r²SCAN+rVV10 gives a film of cubic zirconia(111) on wurtzite-stannite Cu₂MgSiSe₄(110) a work of interfacial separation of 0.62 J/m², a shortest nearest-neighbor distance across the interface of 1.92 Å and an interface dipole potential of -0.42 eV.